Simulation summary

Crystal	Space group	Method	Result
MgZr(BO3)2	R-3	r2SCAN	Froehlich coupling parameter of the electron polaron 5.31; e⁻ polaron binding energy 444 meV; dimensionless Fröhlich hole–phonon coupling constant 5.06; hole polaron binding energy 424 meV; average LO phonon energy 78 meV
Ba5Ti2N6	P-1	r2SCAN	Froehlich coupling parameter of the electron polaron 2.05; e⁻ polaron binding energy 94 meV; electron effective mass including polaronic renormalisation 1.6 m_e; average LO phonon energy 45 meV
clinopyroxene CaZnGe2O6	C2/c	r2SCAN	Froehlich coupling parameter of the electron polaron 1.70; e⁻ polaron binding energy 110 meV; electron effective mass including polaronic renormalisation 0.49 m_e; dimensionless Fröhlich hole–phonon coupling constant 6.24; average LO phonon energy 63 meV
Ca6SnO8	Fm-3m	r2SCAN	Froehlich coupling parameter of the electron polaron 1.89; e⁻ polaron binding energy 135 meV; electron effective mass including polaronic renormalisation 0.60 m_e; dimensionless Fröhlich hole–phonon coupling constant 4.16; hole polaron binding energy 308 meV; m* (hole polaron) 7.0 m_e
Pr(SO4)Cl	P21/c	r2SCAN	Froehlich coupling parameter of the electron polaron 5.24; e⁻ polaron binding energy 229 meV; electron effective mass including polaronic renormalisation 6.5 m_e; dimensionless Fröhlich hole–phonon coupling constant 7.12; average LO phonon energy 40 meV
TlTbSe2	R-3m	r²SCAN+rVV10 and r²SCAN	Froehlich coupling parameter of the electron polaron 2.53; e⁻ polaron binding energy 51 meV; dimensionless Fröhlich hole–phonon coupling constant 1.21; hole polaron binding energy 24 meV; m* (hole polaron) 0.33 m_e; average LO phonon energy 20 meV
KTbS2	R-3m	r²SCAN+rVV10 and r²SCAN	Froehlich coupling parameter of the electron polaron 1.94; e⁻ polaron binding energy 72 meV; electron effective mass including polaronic renormalisation 0.82 m_e; dimensionless Fröhlich hole–phonon coupling constant 2.26; hole polaron binding energy 84 meV; m* (hole polaron) 1.3 m_e
BaSc2Ge3O10	P21/m	r2SCAN	Froehlich coupling parameter of the electron polaron 2.41; e⁻ polaron binding energy 146 meV; electron effective mass including polaronic renormalisation 0.91 m_e; dimensionless Fröhlich hole–phonon coupling constant 8.50; average LO phonon energy 59 meV
BaGa4Sb2O12	I4/m	r2SCAN	Froehlich coupling parameter of the electron polaron 1.88; e⁻ polaron binding energy 108 meV; electron effective mass including polaronic renormalisation 0.46 m_e; dimensionless Fröhlich hole–phonon coupling constant 5.25; hole polaron binding energy 319 meV; m* (hole polaron) 12 m_e
BaBi2F12	P1	r²SCAN+rVV10 and r²SCAN	Froehlich coupling parameter of the electron polaron 6.68; dimensionless Fröhlich hole–phonon coupling constant 27.3; average LO phonon energy 29 meV
Y3RhO6	R-3	r2SCAN	Froehlich coupling parameter of the electron polaron 3.77; e⁻ polaron binding energy 264 meV; average LO phonon energy 66 meV
Zn2SiS4	I-42m	r2SCAN	Froehlich coupling parameter of the electron polaron 0.825; e⁻ polaron binding energy 33 meV; electron effective mass including polaronic renormalisation 0.40 m_e; dimensionless Fröhlich hole–phonon coupling constant 1.23; hole polaron binding energy 49 meV; m* (hole polaron) 0.99 m_e
KSn(SO4)F	P-1	r2SCAN	Froehlich coupling parameter of the electron polaron 6.25; dimensionless Fröhlich hole–phonon coupling constant 6.54; average LO phonon energy 38 meV
SnPO3F	P21/c	r²SCAN+rVV10 and r²SCAN	Froehlich coupling parameter of the electron polaron 3.17; e⁻ polaron binding energy 145 meV; electron effective mass including polaronic renormalisation 1.3 m_e; dimensionless Fröhlich hole–phonon coupling constant 4.81; hole polaron binding energy 229 meV; average LO phonon energy 44 meV
LiSn(NH2)3	P21/c	r²SCAN+rVV10 and r²SCAN	Froehlich coupling parameter of the electron polaron 1.51; e⁻ polaron binding energy 94 meV; electron effective mass including polaronic renormalisation 1.3 m_e; average LO phonon energy 61 meV
rhombohedral NaNbO3	R3c	r2SCAN	Froehlich coupling parameter of the electron polaron 2.87; e⁻ polaron binding energy 247 meV; electron effective mass including polaronic renormalisation 2.9 m_e; average LO phonon energy 83 meV
Zr3Ni4Sb2As2	I-42m	r2SCAN	Froehlich coupling parameter of the electron polaron 0.141; e⁻ polaron binding energy 4.2 meV; electron effective mass including polaronic renormalisation 0.46 m_e; dimensionless Fröhlich hole–phonon coupling constant 0.242; hole polaron binding energy 7.2 meV; m* (hole polaron) 1.2 m_e
In2SeS2	I41md	r²SCAN+rVV10 and r²SCAN	Froehlich coupling parameter of the electron polaron 0.981; e⁻ polaron binding energy 25 meV; electron effective mass including polaronic renormalisation 0.32 m_e; average LO phonon energy 26 meV
BiScF6	R-3	r2SCAN	Froehlich coupling parameter of the electron polaron 5.10; e⁻ polaron binding energy 320 meV; electron effective mass including polaronic renormalisation 4.9 m_e; dimensionless Fröhlich hole–phonon coupling constant 5.43; hole polaron binding energy 343 meV; m* (hole polaron) 6.3 m_e
Sr2RhF7	P21/c	r2SCAN	Froehlich coupling parameter of the electron polaron 14.0; average LO phonon energy 35 meV
AgBiZrS4	Imma	r2SCAN	Froehlich coupling parameter of the electron polaron 1.13; e⁻ polaron binding energy 36 meV; electron effective mass including polaronic renormalisation 0.56 m_e; dimensionless Fröhlich hole–phonon coupling constant 1.24; hole polaron binding energy 39 meV
PdSO4	C2/c	r2SCAN	Froehlich coupling parameter of the electron polaron 2.18; e⁻ polaron binding energy 186 meV; electron effective mass including polaronic renormalisation 6.0 m_e; average LO phonon energy 83 meV
TaNbO2N2	C2/m	r2SCAN	Froehlich coupling parameter of the electron polaron 1.73; e⁻ polaron binding energy 155 meV; electron effective mass including polaronic renormalisation 1.7 m_e; average LO phonon energy 88 meV
As2O3	P21	r²SCAN+rVV10 and r²SCAN	Froehlich coupling parameter of the electron polaron 1.96; e⁻ polaron binding energy 131 meV; electron effective mass including polaronic renormalisation 1.4 m_e; dimensionless Fröhlich hole–phonon coupling constant 2.51; hole polaron binding energy 166 meV; m* (hole polaron) 2.6 m_e